First-principles data

B3LYP predicts that AuCu3-type In3Yb has a TD of 165 K.
r2SCAN gives the (001) face of CuPSe (No. 62) (slab thickness = 10.7 Å) a surface energy of 1.09 J/m^2.
r2SCAN predicts that GeH2K (No. 1) has an effective hole mass 11° away from the [111] direction of 0.62 mₑ, a hole band mass in a direction inclined at 16° to [100] of 3.1 mₑ and an effective hole mass 6° away from the [01−1] direction of 4.5 mₑ.
r2SCAN predicts that bismuth indate (BiInO3) (No. 33) has a shear modulus of elasticity of 48.2 GPa, a Young's modulus (Y) of 125 GPa, a Poisson's ratio σ of 0.30, a theoretical density of 8.73 g/cm^3, a hydrostatic bulk modulus of 98.4 GPa and a universal anisotropy index A^U of 0.64.